Simulation summary

With r2SCAN+rVV10, we obtain for Bi4S9Sb2 (C2/c) a highest phonon frequency of 320 cm-1 and a highest longitudinal phonon frequency at gamma of 315 cm-1.

With r2SCAN+rVV10, we obtain for SiS2-type BeI2 a highest phonon frequency of 508 cm-1, a mean phonon frequency of 189 cm-1, a Debye temperature of the mean phonon frequency of 362 K, a widest phonon gap of 199 cm-1, a zero point energy of 35.1 meV/atom and an isochoric specific heat at 298 K of 0.255 J/(g K).

Calculations on Mg23Th6 (Fm-3m) with r²SCAN yield a highest phonon frequency of 322 cm-1, a mean phonon frequency of 169 cm-1, a Debye temperature of the mean phonon frequency of 324 K, a widest phonon gap of 19 cm-1, a zero point energy of 31.4 meV/atom and an isochoric specific heat at 298 K of 0.348 J/(g K).

With r²SCAN, we obtain for Hg2ZnS3 (P3m1) a highest phonon frequency of 328 cm-1 and a highest longitudinal phonon frequency at gamma of 327 cm-1.

With r2SCAN+rVV10, we obtain for Sr5Bi2Te2S6 (P-3m1) a highest phonon frequency of 290 cm-1, a highest longitudinal phonon frequency at gamma of 290 cm-1, a mean phonon frequency of 142 cm-1, a Debye temperature of the mean phonon frequency of 272 K, a widest phonon gap of 0 cm-1 and a zero point energy of 26.4 meV/atom.

Calculations on K3O8P2Tb (P21/m) with r²SCAN yield a highest phonon frequency of 1130 cm-1, a highest longitudinal phonon frequency at gamma of 1130 cm-1, a mean phonon frequency of 407 cm-1, a Debye temperature of the mean phonon frequency of 781 K, a widest phonon gap of 318 cm-1 and a zero point energy of 75.7 meV/atom.

Calculations on AgNa3S2 (Ibam) with r²SCAN yield a highest phonon frequency of 339 cm-1, a highest longitudinal phonon frequency at gamma of 339 cm-1, a mean phonon frequency of 167 cm-1, a Debye temperature of the mean phonon frequency of 321 K, a widest phonon gap of 0 cm-1 and a zero point energy of 31.1 meV/atom.

Calculations on HoIS (Pmmn) with r2SCAN+rVV10 yield a highest phonon frequency of 343 cm-1, a highest longitudinal phonon frequency at gamma of 339 cm-1, a mean phonon frequency of 142 cm-1, a Debye temperature of the mean phonon frequency of 273 K, a widest phonon gap of 40 cm-1 and a zero point energy of 26.5 meV/atom.

With r2SCAN+U, we obtain for CaCoO7P2 (P-1) a highest phonon frequency of 1233 cm-1, a highest longitudinal phonon frequency at gamma of 1232 cm-1, a mean phonon frequency of 484 cm-1, a Debye temperature of the mean phonon frequency of 928 K, a widest phonon gap of 170 cm-1 and a zero point energy of 89.9 meV/atom.

With r²SCAN, we obtain for CuInSiS4 (I-4) a highest phonon frequency of 543 cm-1, a highest longitudinal phonon frequency at gamma of 543 cm-1, a mean phonon frequency of 241 cm-1, a Debye temperature of the mean phonon frequency of 462 K, a widest phonon gap of 76 cm-1 and a zero point energy of 44.7 meV/atom.

Calculations on K3LuSb2 (Ibam) with r2SCAN+rVV10 yield a highest phonon frequency of 167 cm-1, a highest longitudinal phonon frequency at gamma of 166 cm-1, a mean phonon frequency of 94 cm-1, a Debye temperature of the mean phonon frequency of 181 K, a widest phonon gap of 0 cm-1 and a zero point energy of 17.5 meV/atom.

Calculations on CuO2Rb3 (P21/c) with r²SCAN yield a highest phonon frequency of 657 cm-1, a highest longitudinal phonon frequency at gamma of 657 cm-1, a mean phonon frequency of 171 cm-1, a Debye temperature of the mean phonon frequency of 328 K, a widest phonon gap of 312 cm-1 and a zero point energy of 31.8 meV/atom.

Calculations on DyTiO3Cl (C2/m) with r²SCAN yield a highest phonon frequency of 815 cm-1, a highest longitudinal phonon frequency at gamma of 815 cm-1, a mean phonon frequency of 324 cm-1, a Debye temperature of the mean phonon frequency of 621 K, a widest phonon gap of 0 cm-1 and a zero point energy of 60.2 meV/atom.

Calculations on CuNaSe (P4/nmm) with r²SCAN yield a highest phonon frequency of 210 cm-1, a highest longitudinal phonon frequency at gamma of 204 cm-1, a mean phonon frequency of 125 cm-1, a Debye temperature of the mean phonon frequency of 240 K, a widest phonon gap of 0 cm-1 and a zero point energy of 23.3 meV/atom.

With r2SCAN+rVV10, we obtain for K6MnSe4 (P63mc) a highest phonon frequency of 220 cm-1, a highest longitudinal phonon frequency at gamma of 220 cm-1, a mean phonon frequency of 116 cm-1, a Debye temperature of the mean phonon frequency of 222 K, a widest phonon gap of 13 cm-1 and a zero point energy of 21.5 meV/atom.

With r²SCAN, we obtain for TiAl2 (I41/amd) a highest phonon frequency of 394 cm-1, a mean phonon frequency of 265 cm-1, a Debye temperature of the mean phonon frequency of 508 K, a widest phonon gap of 0 cm-1, a zero point energy of 49.2 meV/atom and an isochoric specific heat at 298 K of 0.638 J/(g K).